Calculated properties

We ran HSE06+SOC on holes in BaMgP2O7 in P21/c (remark: The holes are so heavy that they may hop rather than move in bands, which the calculation assumes) and found that its thermoelectric power at room temperature and a carrier density of 1e+18 cm⁻³ is 747 μV/K, its thermoelectric power at room temperature and a carrier density of 1e+19 cm⁻³ is 549 μV/K, its thermoelectric power at room temperature and a carrier density of 1e+20 cm⁻³ is 350 μV/K and its thermoelectric power at room temperature and a carrier density of 1e+21 cm⁻³ is 150 μV/K. We ran r2SCAN+SOC on triclinic C13H9NO4 in P-1, No. 2 and found that its valence-band spin splitting is 0.00 meV, its k-linear spin-splitting coefficient of the valence band is 0.00 eV Å, its CB spin splitting is 0.00 meV and its spin-splitting strength α in the conduction band is 0.00 eV Å. We ran PET-OMat-S (machine-learned potential) on rhombohedral Li2NaInCl6 in R3, No. 146 and found that its atomic volume is 22.9 Å³ per atom. When a neutral missing As atom in tetragonal InAl2NAs2 in I-4m2, No. 119 (30-atom cell) is calculated with r2SCAN, the calculated widest DOS gap near the Fermi level EF is 0.337 eV and the calculated E_gap (HOMO-LUMO) is 0.337 eV. When tetragonal MnPt in P4/mmm, No. 123 is calculated with r2SCAN, the crystallographic density Dx is 13.79 g/cm^3, the decomposition energy ΔEd (compound minus competing phases) is -148 meV/atom and the DOS at EF is 0.08 per eV per atom. We ran SevenNet-0 (machine-learned potential) on FePtCoNi5 in P4/mmm (remark: without LO-TO splitting) and found that its maximum zone-center phonon frequency (no LO-TO splitting) is 246 1/cm. When hexagonal Zr6CuGa2 in P-62m, No. 189 is calculated with r2SCAN, the reflectivity at 450 nm is 50 %, the reflectivity at 550 nm is 58 %, the reflectivity at 633 nm is 58 % and the reflectivity at 650 nm is 57 %. We ran r2SCAN+rVV10 on TiH2(101) (I4/mmm) on Co2AlSi2(11-20) (P-3m1) and found that its work of separation is 2.45 J m⁻², its shortest distance across the interface is 1.64 Å and its work function difference (film minus the substrate) is -0.88 eV. When Se on Cd's site in Mg2Cd3Se5 in I-4m2 (site 2a at 0 0 0, in the growth that favours it most) is calculated with r2SCAN+rVV10 with HSE06 band edges (remark: further charges may be stable), the defect formation energy of the +2 charge state for EF at the valence band edge is 0.80 eV, the defect formation energy of the +1 charge state for EF at the valence band edge is 1.06 eV, the defect formation energy of the 0 charge state for EF at the valence band edge is 1.70 eV, the defect formation energy of the -1 charge state for EF at the valence band edge is 3.58 eV and the defect formation energy of the -2 charge state for EF at the valence band edge is 5.42 eV. We ran PBEsol+D3(BJ) on monoclinic C7H8Te in P21, No. 4 (remark: doubtful) and found that its electron band mass is 2.51 mₑ. When BaMgH4 in Cmcm is calculated with HSE06, the ε∞ is 4.11, the refractive index n is 2.03, the Δn is 0.053, the electronic zero-frequency reflectivity R(0) is 0.115 and the αe is 9.84 Å³ per formula unit. We ran HSE06+SOC on electrons as charge carriers in monoclinic CaBiCuS3 in P21/m, No. 11 and found that its thermoelectric power at 900 K and a carrier density of 1e+18 cm⁻³ is -605 μV/K, its thermoelectric power at 900 K and a carrier density of 1e+19 cm⁻³ is -430 μV/K, its thermoelectric power at 900 K and a carrier density of 1e+20 cm⁻³ is -236 μV/K and its thermoelectric power at 900 K and a carrier density of 1e+21 cm⁻³ is -76 μV/K. When ZrO2(100) (P42/nmc) on InPO4(011) (Cmcm) is calculated with r2SCAN+rVV10, the work of separation is 1.15 J m⁻², the shortest distance across the interface is 2.03 Å and the interfacial dipole energy is -1.26 eV. When CrN in P-6m2 is calculated with r2SCAN, the ε1 at 633 nm is 8.7 and the absorptive part ε2 of the complex permittivity for 633 nm light is 18. We ran r2SCAN on hexagonal BaLuGe4N7 in P63mc, No. 186 and found that its m*_DOS (electrons) is 0.26 mₑ, its NC (300 K) is 3.3e+18 per cm³, its energy difference between the first and second conduction bands is 0.63 eV, its effective mass (holes) is 2.4 mₑ, its mh* (DOS) is 8.0 mₑ and its 300 K effective density of valence-band states NV is 5.7e+20 per cm³. When monoclinic NiP2O6 in C2/c, No. 15 is calculated with r2SCAN+U, the hole mass 8° off the c-axis is 7.4 mₑ, the b-axis hole effective mass is 8.6 mₑ and the mh* (8° from a*) is 14 mₑ. We ran BLYP on cubic Pb2MnWO6 in Fm-3m, No. 225 and found that its magnetic moment per atom is 0.48 Bohr magnetons per atom. We ran SCAN on Ba4Ag3Ge20 in Pm-3n and found that its formation energy from the elements is -0.32 eV atom⁻¹. We ran HSE06+SOC on Sc2Se3 in C2/m and found that its S (undoped, highest-σ direction, 600 K) is -188 μV/K, its S (undoped, highest-σ direction, 900 K) is -147 μV/K, its 600 K undoped thermopower along the axis of second-highest σ is -122 μV/K, its 900 K undoped thermopower along the axis of second-highest σ is -71 μV/K and its intrinsic Seebeck coefficient along the least conductive principal axis at 900 K is -20 μV/K. We ran r2SCAN on InAl2P3 in Cc and found that its n for E ∥ (θ = 38° from z, φ = 180° from x) is 2.820, its nb is 2.836 and its n for E ∥ (θ = 52° from z, φ = 0° from x) is 2.844. When rhombohedral H2Si2CO3 in R3m, No. 160 is calculated with r2SCAN+rVV10, the magnetic moment per atom is 0.00 Bohr magnetons per atom. We ran r2SCAN on Mg2Zn3SeS4 in I-4m2 (at 600 K) and found that its a-axis lattice thermal conductivity of a single 100 nm grain is 4.6 W m-1 K-1, its intragranular κ_lat along the b axis (grain size 100 nm) is 4.6 W m-1 K-1 and its intragranular κ_lat along the c axis (grain size 100 nm) is 2.1 W m-1 K-1. When F on Se's site in Cu2SiSe3 in Cc (site 4a at 0.38 0.42 0.12, in the growth that favours it most) is calculated with r2SCAN with HSE06 band edges, the defect formation energy of the +1 charge state for EF at the valence band edge is 1.04 eV and the defect formation energy of the -1 charge state for EF at the valence band edge is 2.81 eV. We ran r2SCAN+rVV10 with HSE06 band edges on a Co2MnAl(100) (Fm-3m) contact to KZnF3(100) (Pm-3m) (remark: this method failed a lab check: a barrier's change between two metals on one substrate) and found that its Schottky barrier height for electrons is 2.91 eV and its Schottky barrier height for holes is 3.47 eV. When Co2Ni3 in Fdd2 is calculated with r2SCAN, the atomic volume is 10.7 Å³ per atom. When tetragonal Ra3Ti2O7 in I4/mmm, No. 139 is calculated with r2SCAN, the formation energy from the elements is -3.19 eV atom⁻¹. We ran r2SCAN+rVV10 on monoclinic C7H13CoN6 in P21/m, No. 11 and found that its hole eff. mass (a direction) is 2.8 mₑ, its b-axis hole effective mass is 4.6 mₑ and its hole effective mass perpendicular to the ab plane is 46 mₑ. We ran r2SCAN+rVV10 on Ba8BiSb3Br4 in R-3m and found that its Bi-site Vzz is 13.8 ×10²¹ V/m², its asymmetry parameter η of the Bi EFG tensor is 0.00, its magnitude of the Bi quadrupole coupling constant is 140 MHz, its highest nuclear quadrupole resonance frequency of bismuth is 23.4 MHz, its Sb-site Vzz is 6.09 ×10²¹ V/m² and its asymmetry parameter η of the Sb EFG tensor is 0.04. When tetragonal GaOsO4 in I41md, No. 109 is calculated with r2SCAN, the reflectivity at 450 nm is 18 %, the reflectivity at 550 nm is 33 %, the reflectivity at 633 nm is 40 % and the reflectivity at 650 nm is 40 %. When Ca0.6Al0.4 amorphous alloy is calculated with r2SCAN (remark: a learned potential made the glass), the specific heat capacity in the harmonic approximation at 500 K is 0.702 J/g·K and the specific heat capacity in the harmonic approximation at 600 K is 0.706 J/g·K. We ran r2SCAN on C49 TiSi2 in Cmcm, No. 63 and found that its lightness (L*) is 77, its a* coordinate in CIELAB color space is 0.00, its b* is 1 and its chroma (C*ab) is 1. When orthorhombic RbGdSiS4 in Pnma, No. 62 is calculated with r2SCAN+rVV10, the formation energy from the elements is -1.65 eV atom⁻¹.